{"compound": "tetragonal Sn (100)/hexagonal Ti2AlC (0001)", "method": "r2SCAN+rVV10", "work of separation per unit area [J m⁻²]": 3.44, "minimum distance across the interface d_min [Å]": 2.76, "V_CPD [eV]": -0.765}
{"compound": "tetragonal PbBrF (001)/rhombohedral GaGeTe (0001)", "method": "r2SCAN+rVV10", "work of separation per unit area [J m⁻²]": 0.18, "minimum distance across the interface d_min [Å]": 3.79, "interfacial dipole [eV]": 0.07}
{"compound": "cubic Au (111)/hexagonal MgTe (10-10)", "method": "r2SCAN+rVV10", "remark": "this method failed a lab check: work of separation", "work of separation per unit area [J m⁻²]": 0.97}
{"compound": "cubic CuI (110)/tetragonal CuInTe2 (110)", "method": "r2SCAN+rVV10", "work of separation per unit interface area [J m⁻²]": 0.66, "closest atomic contact across the interface [Å]": 2.52, "interfacial dipole [eV]": -0.02}
{"compound": "monoclinic Ta2O5 (100)/orthorhombic AlInN2 (010) [wurtzite (10-10)]", "method": "r2SCAN+rVV10", "work of separation per unit area [J m⁻²]": 1.28, "minimum distance across the interface d_min [Å]": 2.12, "interfacial dipole [eV]": 1.29}
{"compound": "cubic LiI (110)/rhombohedral CsGeI3 (11-20)", "method": "r2SCAN+rVV10", "work of separation per unit area [J m⁻²]": 0.227, "minimum distance across the interface d_min [Å]": 2.97, "interfacial dipole [eV]": 0.223}
{"compound": "cubic Cu (100)/tetragonal Ga2AsP (001) [zincblende (100)], fit 4", "method": "r2SCAN+rVV10", "remark": "this method failed a lab check: work of separation", "work of separation per unit area [J m⁻²]": 1.80}
{"compound": "film of Ni (001) on TaN-ended TaN (10−11) (tungsten carbide type)", "method": "r2SCAN+rVV10", "interface separation energy [J m⁻²]": 4.04, "W_ad (capped at 2γ_metal) [J m⁻²]": 4.04, "Young–Dupré contact angle [degrees]": 67, "metal–substrate distance [Å]": 1.86}
{"compound": "orthorhombic OsP2 (101)/orthorhombic BaTiO3 (100)", "method": "r2SCAN+rVV10", "work of separation per unit area [J m⁻²]": 1.71, "minimum distance across the interface d_min [Å]": 1.67, "interfacial dipole [eV]": 0.352}
{"compound": "P63mc MoN(10-10) on Pm-3m LaCd(100)", "method": "r2SCAN+rVV10", "work of separation per unit area [J m⁻²]": 3.37, "minimum distance across the interface d_min [Å]": 2.48, "V_CPD [eV]": 2.00}
{"compound": "cubic ThTe (111)/orthorhombic Co2Si (001)", "method": "r2SCAN+rVV10", "work of separation per unit area [J m⁻²]": 3.15, "minimum distance across the interface d_min [Å]": 2.27, "V_CPD [eV]": -1.59}
{"compound": "Cmcm NiB(010) on P42/mnm ZnF2(110)", "method": "r2SCAN+rVV10", "remark": "this method failed a lab check: work of separation", "work of separation per unit area [J m⁻²]": 0.634}
{"compound": "Fm-3m Ar(111) on P63/m Si3N4(0001)", "method": "r2SCAN+rVV10", "work of separation per unit area [J m⁻²]": 0.146, "minimum distance across the interface d_min [Å]": 3.45, "interfacial dipole [eV]": -0.172}
{"compound": "cubic GaP (110)/cubic Co3O4 (110)", "method": "r2SCAN+rVV10", "work of separation per unit area [J m⁻²]": 1.85, "minimum distance across the interface d_min [Å]": 1.93, "interfacial dipole [eV]": -0.36}
{"compound": "cubic ScPd3 (100)/orthorhombic CuSe2 (101)", "method": "r2SCAN+rVV10", "work of separation per unit area [J m⁻²]": 2.50, "minimum distance across the interface d_min [Å]": 2.42, "V_CPD [eV]": -1.06}
{"compound": "cubic ZnSe (110)/cubic GaAs (110)", "method": "r2SCAN+rVV10", "work of separation per unit interface area [J m⁻²]": 1.34, "closest atomic contact across the interface [Å]": 2.41, "interfacial dipole [eV]": -0.02}
{"compound": "tetragonal Mo2N (100)/orthorhombic AgCuS (010)", "method": "r2SCAN+rVV10", "remark": "this method failed a lab check: work of separation", "work of separation per unit area [J m⁻²]": 1.93}
{"compound": "hexagonal CrSb (0001)/cubic Ir (111)", "method": "r2SCAN+rVV10", "work of separation per unit area [J m⁻²]": 3.55, "minimum distance across the interface d_min [Å]": 2.43, "V_CPD [eV]": -2.14}
{"compound": "cubic YP (100)/rhombohedral KLaTe2 (11-20), fit 2", "method": "r2SCAN+rVV10", "remark": "this method failed a lab check: work of separation", "work of separation per unit area [J m⁻²]": 0.563}
{"compound": "I4/mmm In(101) on Pm-3m ScAl3(111)", "method": "r2SCAN+rVV10", "work of separation per unit area [J m⁻²]": 1.58, "minimum distance across the interface d_min [Å]": 2.84, "V_CPD [eV]": -0.378}
{"compound": "cubic ScPt (110)/cubic SrO (100)", "method": "r2SCAN+rVV10", "remark": "this method failed a lab check: work of separation", "work of separation per unit area [J m⁻²]": 0.92}
{"compound": "cubic NbIr3 (100)/cubic YSb (100)", "method": "r2SCAN+rVV10", "work of separation per unit area [J m⁻²]": 3.03, "minimum distance across the interface d_min [Å]": 2.67, "V_CPD [eV]": 0.96}
{"compound": "cubic BaTe (100)/tetragonal Sr3SiO5 (100)", "method": "r2SCAN+rVV10", "work of separation per unit area [J m⁻²]": 0.639, "minimum distance across the interface d_min [Å]": 2.69, "interfacial dipole [eV]": 2.34}
{"compound": "Pm-3m YZn(111) on Pm-3m YPd3(111)", "method": "r2SCAN+rVV10", "work of separation per unit area [J m⁻²]": 2.79, "minimum distance across the interface d_min [Å]": 2.54, "V_CPD [eV]": -0.328}
{"compound": "orthorhombic AuSn4 (110)/tetragonal AgInTe2 (001), fit 2", "method": "r2SCAN+rVV10", "remark": "this method failed a lab check: work of separation", "work of separation per unit area [J m⁻²]": 0.876}
{"compound": "cubic Pt (111)/cubic YIr2 (111)", "method": "r2SCAN+rVV10", "work of separation per unit area [J m⁻²]": 4.70, "minimum distance across the interface d_min [Å]": 2.65, "V_CPD [eV]": 1.96}
{"compound": "cubic AlSb (110)/rhombohedral AlF3 (11-20)", "method": "r2SCAN+rVV10", "work of separation per unit area [J m⁻²]": 0.78, "minimum distance across the interface d_min [Å]": 1.83, "interfacial dipole [eV]": -1.27}
{"compound": "P63/mmc Lu(0001) on Pmmn Ag3Sn(100)", "method": "r2SCAN+rVV10", "work of separation per unit area [J m⁻²]": 2.67, "minimum distance across the interface d_min [Å]": 2.86, "V_CPD [eV]": -0.855}
{"compound": "rhombohedral RbNdSe2 (0001)/tetragonal Bi2O2Se (103)", "method": "r2SCAN+rVV10", "work of separation per unit area [J m⁻²]": 0.247, "minimum distance across the interface d_min [Å]": 2.89, "interfacial dipole [eV]": -1.62}
{"compound": "cubic KF (100)/tetragonal HfO2 (100), fit 2", "method": "r2SCAN+rVV10", "work of separation per unit area [J m⁻²]": 0.807, "minimum distance across the interface d_min [Å]": 2.10, "interfacial dipole [eV]": -2.26}
{"compound": "hexagonal Hf5Si3 (10-10)/orthorhombic Gd3NbO7 (100)", "method": "r2SCAN+rVV10", "remark": "this method failed a lab check: work of separation", "work of separation per unit area [J m⁻²]": 2.23}
{"compound": "cubic Ag (111)/cubic Nb3Sn (111)", "method": "r2SCAN+rVV10", "work of separation per unit area [J m⁻²]": 2.53, "minimum distance across the interface d_min [Å]": 2.81, "V_CPD [eV]": 0.858}